DFT results

[r2SCAN] La4Pt2Ag5 in P2/m: rigidity modulus = 17.7 GPa, tensile modulus = 48.7 GPa, Poisson's ratio ν = 0.37, ρ = 8.93 g cm⁻³, modulus of hydrostatic compression = 64.0 GPa, universal anisotropy factor A_U = 0.83
[r2SCAN] MgTiIrIn in P4mm: rigidity modulus = 59.5 GPa, tensile modulus = 148 GPa, Poisson's ratio ν = 0.25, ρ = 8.88 g cm⁻³, modulus of hydrostatic compression = 91.0 GPa, universal anisotropy factor A_U = 0.91
[r2SCAN] Y2Mg6Zr in P6/mmm: rigidity modulus = 29.1 GPa, tensile modulus = 72.0 GPa, Poisson's ratio ν = 0.24, ρ = 3.08 g cm⁻³, modulus of hydrostatic compression = 45.0 GPa, universal anisotropy factor A_U = 0.56
[r2SCAN] Mn2Ni3As in R-3m: rigidity modulus = 83.0 GPa, tensile modulus = 212 GPa, Poisson's ratio ν = 0.28, ρ = 7.90 g cm⁻³, modulus of hydrostatic compression = 156 GPa, universal anisotropy factor A_U = 0.18
[r2SCAN] TaNi4CuZn2Al2 in R-3m: rigidity modulus = 50 GPa, tensile modulus = 137 GPa
[r2SCAN] Ti5CrB9 in Cmcm: rigidity modulus = 241.6 GPa, tensile modulus = 546 GPa
[r²SCAN+rVV10] Pb6Se5 in C2/m: rigidity modulus = 17 GPa, tensile modulus = 46 GPa
[r2SCAN] EuRu2Si2 in I4/mmm: rigidity modulus = 76.0 GPa, tensile modulus = 186 GPa, Poisson's ratio ν = 0.22, ρ = 7.84 g cm⁻³, modulus of hydrostatic compression = 107 GPa, universal anisotropy factor A_U = 0.45
[r2SCAN] Ta3Cr8In in P3m1: rigidity modulus = 90.7 GPa, tensile modulus = 242 GPa, Poisson's ratio ν = 0.33, ρ = 10.8 g cm⁻³, modulus of hydrostatic compression = 239 GPa, universal anisotropy factor A_U = 0.13
[r2SCAN] Pd9Si2 in Pnma: rigidity modulus = 40.1 GPa, tensile modulus = 112 GPa, Poisson's ratio ν = 0.40, ρ = 10.5 g cm⁻³, modulus of hydrostatic compression = 178 GPa, universal anisotropy factor A_U = 0.84; vs measured: density = 10.65 g/cm³ (orthorhombic, calculated from X-ray cell)
[r2SCAN] Ta3VCr8 in P3m1: rigidity modulus = 84.8 GPa, tensile modulus = 229 GPa, Poisson's ratio ν = 0.35, ρ = 10.5 g cm⁻³, modulus of hydrostatic compression = 255 GPa, universal anisotropy factor A_U = 0.13
[r2SCAN] Y2CuP2O in C2/m: rigidity modulus = 48.9 GPa, tensile modulus = 127 GPa, Poisson's ratio ν = 0.30, ρ = 5.07 g cm⁻³, modulus of hydrostatic compression = 99.5 GPa, universal anisotropy factor A_U = 1.2
[r2SCAN] ordered SrMg2In0.5GaAl0.5N4 in P2/m: rigidity modulus = 67 GPa, tensile modulus = 171 GPa
[r²SCAN+U] Cs2V3O8 in P4bm: rigidity modulus = 21.6 GPa, tensile modulus = 55.4 GPa, Poisson's ratio ν = 0.29, ρ = 3.75 g cm⁻³, modulus of hydrostatic compression = 35.8 GPa, universal anisotropy factor A_U = 1.4
[r2SCAN] V4Al5 in C2/m: rigidity modulus = 85 GPa, tensile modulus = 206 GPa
[r2SCAN] Mn2SiSe4 in Pnma: rigidity modulus = 25.6 GPa, tensile modulus = 66.0 GPa, Poisson's ratio ν = 0.29, ρ = 4.69 g cm⁻³, modulus of hydrostatic compression = 51.3 GPa, universal anisotropy factor A_U = 0.30; vs measured: density = 4.66 g/cm³ (orthorhombic, X-ray density)